Simulation summary

r2SCAN meta-GGA gives tetragonal YLaCa (P4/nmm) a smallest yttrium–yttrium separation d_min of 3.64 angstrom, a distance between the nearest lanthanum and yttrium atoms of 3.67 angstrom and a smallest calcium–calcium separation d_min of 3.73 angstrom.
r2SCAN meta-GGA predicts that rhombohedral Pd4ZrSc3 (R-3m) has a distance between the nearest zirconium and palladium atoms of 2.82 angstrom and a distance between the nearest scandium and palladium atoms of 2.83 angstrom.
r²SCAN+rVV10 predicts that monoclinic VRb2Se3 (C2/m) has a distance between the nearest vanadium and selenium atoms of 2.27 angstrom and a distance between the nearest rubidium and selenium atoms of 3.37 angstrom.
r²SCAN+rVV10 gives hexagonal ZnCuBa2 (P6_3/mmc) a distance between the nearest copper and zinc atoms of 2.60 angstrom.